compound  symmetry  case  theory  result  lab value
NaBO2  R-3c, No. 167  element: Na  r²SCAN, harmonic  r2SCAN ratio of the top to the bottom of the first phonon gap (1 if gapless) 1.23; zero-point energy (r2SCAN) 98.0 meV/atom; vibrational entropy S_vib at 298 K (r2SCAN) 72.4 J/(mol K); centroid of the Na-projected phonon DOS calculated with r2SCAN 179 cm-1; average force constant of the Na atoms from the r2SCAN meta-GGA 48 N/m; single-axis r.m.s. atomic displacement √⟨u²⟩ of Na at T = 0 K (r2SCAN meta-GGA) 0.0678 Å  standard entropy 73.5 J/(mol K) (298 K)
2H-CuAlO2  P6_3/mmc, No. 194  -  r²SCAN, harmonic  r2SCAN ratio of the top to the bottom of the first phonon gap (1 if gapless) 1; zero-point energy (r2SCAN) 78.1 meV/atom; vibrational entropy S_vib at 298 K (r2SCAN) 64.4 J/(mol K)  CuAlO2 (R-3m): standard entropy 67 J/(mol K) (298 K)
Zr2Te3Br  P3m1, No. 156  -  r²SCAN+rVV10, harmonic  r2SCAN ratio of the top to the bottom of the first phonon gap (1 if gapless) 1; zero-point energy (r2SCAN) 22.3 meV/atom; vibrational entropy S_vib at 298 K (r2SCAN) 247.8 J/(mol K); constant-volume heat capacity at 298 K (r2SCAN, harmonic approximation) 145.2 J/(mol K)  -
Mg3Sc2Si3O12  Pnma, No. 62  -  r²SCAN, harmonic  r2SCAN ratio of the top to the bottom of the first phonon gap (1 if gapless) 1.24; zero-point energy (r2SCAN) 86.4 meV/atom; vibrational entropy S_vib at 298 K (r2SCAN) 280 J/(mol K)  -
LiPtH2  P4/mmm  -  r²SCAN, harmonic  r2SCAN ratio of the top to the bottom of the first phonon gap (1 if gapless) 1.4; zero-point energy (r2SCAN) 104.1 meV/atom; vibrational entropy S_vib at 298 K (r2SCAN) 72.0 J/(mol K)  -
RaBaPbTeO6  I-4, No. 82  -  r²SCAN, harmonic  r2SCAN ratio of the top to the bottom of the first phonon gap (1 if gapless) 1.19; zero-point energy (r2SCAN) 48.7 meV/atom; vibrational entropy S_vib at 298 K (r2SCAN) 301 J/(mol K)  -
LaAu2Si2  I4/mmm  element: Au  r²SCAN, harmonic  r2SCAN ratio of the top to the bottom of the first phonon gap (1 if gapless) 1.09; zero-point energy (r2SCAN) 29.0 meV/atom; vibrational entropy S_vib at 298 K (r2SCAN) 193.5 J/(mol K); centroid of the Au-projected phonon DOS calculated with r2SCAN 69 cm-1; average force constant of the Au atoms from the r2SCAN meta-GGA 70 N/m; single-axis r.m.s. atomic displacement √⟨u²⟩ of Au at T = 0 K (r2SCAN meta-GGA) 0.0372 Å  -
RaPb2F6  Immm, No. 71  -  r²SCAN, harmonic  r2SCAN ratio of the top to the bottom of the first phonon gap (1 if gapless) 1.17; zero-point energy (r2SCAN) 28.6 meV/atom; vibrational entropy S_vib at 298 K (r2SCAN) 339.3 J/(mol K)  -
TiRh8Cu3Sn4  Pm-3m, No. 221  element: Sn  r²SCAN, harmonic  r2SCAN ratio of the top to the bottom of the first phonon gap (1 if gapless) 1; zero-point energy (r2SCAN) 29.0 meV/atom; vibrational entropy S_vib at 298 K (r2SCAN) 547 J/(mol K); centroid of the Sn-projected phonon DOS calculated with r2SCAN 159 cm-1; average force constant of the Sn atoms from the r2SCAN meta-GGA 199 N/m; single-axis r.m.s. atomic displacement √⟨u²⟩ of Sn at T = 0 K (r2SCAN meta-GGA) 0.0329 Å  -
Sc2GeF8  Imm2, No. 44  -  r²SCAN+rVV10, harmonic  r2SCAN ratio of the top to the bottom of the first phonon gap (1 if gapless) 1; zero-point energy (r2SCAN) 49.7 meV/atom; vibrational entropy S_vib at 298 K (r2SCAN) 292 J/(mol K)  -
BaRu2Sb2  I4/mmm, No. 139  element: Sb  r²SCAN+rVV10, harmonic  r2SCAN ratio of the top to the bottom of the first phonon gap (1 if gapless) 1; zero-point energy (r2SCAN) 27.1 meV/atom; vibrational entropy S_vib at 298 K (r2SCAN) 188.5 J/(mol K); centroid of the Sb-projected phonon DOS calculated with r2SCAN 153 cm-1; average force constant of the Sb atoms from the r2SCAN meta-GGA 201 N/m; single-axis r.m.s. atomic displacement √⟨u²⟩ of Sb at T = 0 K (r2SCAN meta-GGA) 0.0351 Å  -
RhO(OH)  R3m  -  r²SCAN+D4, harmonic  r2SCAN ratio of the top to the bottom of the first phonon gap (1 if gapless) 1.19; zero-point energy (r2SCAN) 126.7 meV/atom; vibrational entropy S_vib at 298 K (r2SCAN) 44.0 J/(mol K); constant-volume heat capacity at 298 K (r2SCAN, harmonic approximation) 54.0 J/(mol K)  -